| formula | symmetry | case | method | result |
|---|---|---|---|---|
| AgPN2 | I-42d, tetragonal | - | r²SCAN+rVV10 | volume 10.9 Å³/atom |
| BaCu2Si | P6_3/mmc, hexagonal | - | PET-OMAD-S (machine-learned potential) | volume 20.8 Å³/atom |
| trigonal Ge2Sb2Te5 | - | - | r²SCAN+D4 | mean ε2 of the transitions between bands from 800 to 2500 nm 32.6 |
| Zr4NiN2 | Cmcm, orthorhombic | - | r2SCAN | reflectance (450 nm) 45 %; reflectance (550 nm) 45 %; reflectance (633 nm) 49 %; reflectance (650 nm) 50 % |
| Pt2SSe | P-4m2 | -3% uniaxial strain along [110] | SG4 | lowest optical phonon at the zone centre (negative if imaginary) 95.06 cm⁻¹ |
| Zr2Ga2Al | Fdd2, orthorhombic | - | r2SCAN | field gradient Vzz (Zr) -2.62 ×10²¹ V/m²; field gradient's asymmetry (Zr) 0.87; quadrupole coupling size (Zr) 11.2 MHz; highest NQR line (Zr) 3.01 MHz; field gradient Vzz (Ga) 6.94 ×10²¹ V/m²; field gradient's asymmetry (Ga) 0.58 |
| K2CuBr4 | P4/mmm, tetragonal | - | r²SCAN+U+rVV10 | mean Bader basin volume (K) 21.2 Å³; mean Bader basin volume (Cu) 16.8 Å³; mean Bader basin volume (Br) 38.8 Å³ |
| Rb2Ti2Se5 | C2/c, monoclinic | - | r²SCAN+rVV10 | electrons per atom (filled shells, Rb 4p) 6.0; band centre from the valence band top (filled shells, Rb 4p) -10.27 eV; electrons per atom (filled shells, Ti 3d) 2.6; band centre from the valence band top (filled shells, Ti 3d) -2.06 eV; electrons per atom (filled shells, Se 4p) 4.7; band centre from the valence band top (filled shells, Se 4p) -1.87 eV |
| MgMnBr4 | P2/m, monoclinic | - | r²SCAN+U+rVV10 shifted to the HSE06 gap | refractive index at long wavelengths 1.89; electronic permittivity 3.57; refractive index at 589 nm 1.93; birefringence at long wavelengths 0.036; birefringence at 589 nm 0.040; Abbe number 34 |
| Mg4NiCu | P4/mcc | - | PBEsol | energy of formation -0.12 eV/atom |
| HfRuSn | Pnma, orthorhombic | - | r2SCAN | states at the Fermi level 0.19 per eV per atom |
| Zr2TaBi | P4/mmm, tetragonal | - | PET-MAD-S 1.6 (machine-learned potential) | volume 22.1 Å³/atom |